{"formula": "wolframite-type scandium niobate", "sg": "P2/c", "case": "T = 600 K", "xc": "r²SCAN", "median free path (heat carriers) [nm]": 9.0, "median speed (heat carriers) [km/s]": 3.4, "median lifetime (heat carriers) [ps]": 2.3}